Q: What does r2SCAN+rVV10 give for C₂₄H₃₀F₈N₂O₆ (P1̄)?
A: The cell volume per atom is 9.1 Å^3/atom.

Task: estimate the r2SCAN+rVV10 result for K₂PoBr₆ (P2₁/c).
Answer: formation energy relative to the convex hull 0.0 meV per atom, atomization energy per atom 2.70 eV atom⁻¹, crystallographic density Dx 4.17 g/cm3 and formation enthalpy with spin-orbit coupling -1.181 eV atom⁻¹

Task: estimate the r²SCAN result for PbBaF₆ (R3̄m).
Answer: effective mass of conduction electrons within the a–b plane 0.82 m_e and electron effective mass along [001] 0.67 m_e

Q: What does r²SCAN give for AlIr₂LaB (Cmcm)?
A: The resistivity × MFP, worst axis is 33.3 ×10⁻¹⁶ Ω m².

Q: What does r²SCAN give for C-type AlP₃O₉ (Cc)?
A: The m* of holes at 19° from the normal to (100) is 4.9 m_e and the hole band mass in a direction inclined at 19° to [001] is 30 m_e.

Task: estimate the AMSET, without screening, in r2SCAN with spin-orbit coupling result for Mg₂Ge₂As₃P (C2) (temperature: 900, carriers: electrons, doping: 19).
Answer: AMSET thermopower at n = 10¹⁹ cm⁻³ and T = 900 K -492 μV/K

Q: What does r2SCAN + spin-orbit coupling give for holes in SO3 (P21/c)?
A: The Seebeck coefficient at 300 K and a carrier concentration of 1e+18 cm⁻³ is 686 μV/K, the Seebeck coefficient at 300 K and a carrier concentration of 1e+19 cm⁻³ is 488 μV/K, the Seebeck coefficient at 300 K and a carrier concentration of 1e+20 cm⁻³ is 293 μV/K and the Seebeck coefficient at 300 K and a carrier concentration of 1e+21 cm⁻³ is 120 μV/K.

Q: What does r2SCAN+rVV10 give for cubic GeTe(100) with a cubic PbS(100) overlayer?
A: The work per unit area to separate the interface into two free surfaces is 0.59 J m-2 and the minimum distance across the interface d_min is 2.71 angstrom.

Task: estimate the r²SCAN result for Nb₃ScCa₄N₈ (R3̄m).
Answer: mean Bader effective charge QB of Ca 1.39 e, mean Bader effective charge QB of Sc 1.87 e, mean Bader effective charge QB of Nb 2.25 e and mean Bader effective charge QB of N -1.77 e

Task: estimate the r²SCAN result for Au4SiP8 (I41/a).
Answer: cell volume per atom 19.0 Å^3/atom

Task: estimate the r²SCAN result for the (001) surface of Sr4Hf3SnO12 (P-1) (ending in Sr2O2 over 2 O and HfSn, from the bulk band edges).
Answer: CBM depth below vacuum -0.49 eV

Task: estimate the r²SCAN result for neutral v_Pd in Heusler SnHfPd₂ (palladium-rich environment).
Answer: formation energy without structural relaxation 1.23 eV and net magnetic moment change Δμ 0.0 μB

Task: estimate the r2SCAN + spin-orbit coupling result for p-type transport in sibirskite (CaBO₃H).
Answer: Seebeck coefficient at 300 K and a carrier concentration of 1e+18 cm⁻³ 726 μV/K, Seebeck coefficient at 300 K and a carrier concentration of 1e+19 cm⁻³ 528 μV/K, Seebeck coefficient at 300 K and a carrier concentration of 1e+20 cm⁻³ 331 μV/K and Seebeck coefficient at 300 K and a carrier concentration of 1e+21 cm⁻³ 149 μV/K

Q: What does r2SCAN+rVV10 give for OsKRbCl₆ (P312)?
A: The absolute value of the nuclear quadrupole coupling constant of potassium is 2.39 MHz, the frequency of the uppermost K NQR line is 1.20 MHz, the electric field gradient (EFG) Vzz at chlorine nuclei is 18.5 ×10²¹ V/m², the EFG asymmetry (Cl) is 0.23, the absolute value of the nuclear quadrupole coupling constant of chlorine is 36.6 MHz and the frequency of the uppermost Cl NQR line is 18.4 MHz.

Task: estimate the r²SCAN result for MgBa₅ (C2/m).
Answer: shortest distance between magnesium and a neighbouring atom 3.696 angstrom

Q: What does PBEsol+DMFT give for Cu3Ni (P63/mmc)?
A: The largest long-lived d-shell local moment in the paramagnetic state is 0.154 μB, the maximum equal-time d-shell moment is 0.967 μB and the quasiparticle mass renormalization is 1.359.

Task: estimate the r2SCAN+rVV10 result for MoVTeSe₃ (P3m1).
Answer: logarithmic derivative of the magnetic moment with respect to volume 0.43 and inverse volume compressibility 36.6 GPa

Q: What does r²SCAN give for IrAg₃O₄ (P4₁22)?
A: The CBM effective mass is 3.50 m_e.

Q: What does r²SCAN give for Ir₉CrNb₂ (P4/mmm)?
A: The resistivity × MFP, worst axis is 14.9 ×10⁻¹⁶ Ω m² and the transport spin polarization Pt is -8 %.

Task: estimate the r²SCAN result for Pd₇La₃Ge₂ (I4/mmm).
Answer: CIELAB lightness 75, a* (CIELAB colour) 0.00, b* 0.00 and C* (CIELAB color) 0.00

Q: What does r²SCAN give for Ir₂RhLa₆N (R3)?
A: The mean Bader effective charge QB of La is 1.28 e, the mean Bader effective charge QB of Rh is -1.66 e, the mean Bader effective charge QB of Ir is -2.11 e and the mean Bader effective charge QB of N is -1.82 e.

Q: What does r2SCAN+rVV10 with HSE06 band edges give for cubic Si(111) with a trigonal CaI₂(0001) overlayer?
A: The valence band offset (CaI₂ relative to Si) is -1.82 eV and the conduction band offset (CaI₂ relative to Si) is 1.34 eV.

Q: What does PBEsol+DMFT give for Co₂V (Fd3̄m)?
A: The largest long-lived d-shell local moment in the paramagnetic state is 0.491 μB, the maximum equal-time d-shell moment is 1.986 μB and the quasiparticle mass renormalization is 1.500.

Task: estimate the r²SCAN result for Sc4FeAg3 (P4/mmm).
Answer: formation energy from the elements -0.18 eV atom⁻¹

Task: estimate the r2SCAN+U result for tavorite LiNiSO₄F.
Answer: phonon cut-off frequency ν_max 1240 cm^-1, highest zone-centre LO frequency 1238 cm^-1, mean phonon frequency 459 cm^-1, Debye temp. (from avg. phonon frequency) 881 K, width of the widest forbidden frequency range between phonon bands 335 cm^-1 and ZPVE 85.4 meV per atom

Q: What does r²SCAN give for AuCsSe₂O₈ (P1̄)?
A: The hole conductivity effective mass (directional harmonic mean) is 2.690 m_e.

Task: estimate the r2SCAN+rVV10 result for Te-Sb-Ge glass (33 at.% Sb and 14 at.% Ge, balance Te) (remark: a learned potential made the glass).
Answer: average Ge Born effective charge Z* 2.31 e, average Sb Born effective charge Z* 2.87 e and average Te Born effective charge Z* -2.38 e

Q: What does r²SCAN give for Zr₄CaS₈ (R3̄m)?
A: The orbital-resolved DOS at EF for Ca 3d (eV⁻¹ per Ca atom) is 0.15, the orbital-resolved DOS at EF for Zr 4d (eV⁻¹ per Zr atom) is 0.87 and the orbital-resolved DOS at EF for S 3p (eV⁻¹ per S atom) is 0.10.

Q: What does DFT-LDA give for GaAlZn₃CdNa₂Te₈ (P1)?
A: The cell volume per atom is 30.7 Å^3/atom.

Q: What does r²SCAN give for Cd₄MgSeTe₄ (R3m)?
A: The CBM effective mass is 0.13 m_e.

Task: estimate the r2SCAN+rVV10 result for orthorhombic AlGaN₂(010) [wurtzite (10-10)] with an α-Ti₃AlC₂(0001) overlayer (remark: this method failed a lab check: work of separation).
Answer: work per unit area to separate the interface into two free surfaces 4.02 J m-2

Q: What does r2SCAN shifted to the HSE06 gap + spin-orbit coupling give for HfPbNa₂Te₄ (P2/m)?
A: The computed onset–gap separation (E_onset − E_gap) is 0.36 eV, the direct absorption onset at α = 10 μm⁻¹ is 1.87 eV and the ideal solar cell efficiency for a 0.5 μm thick absorber with direct absorption only is 16.0 %.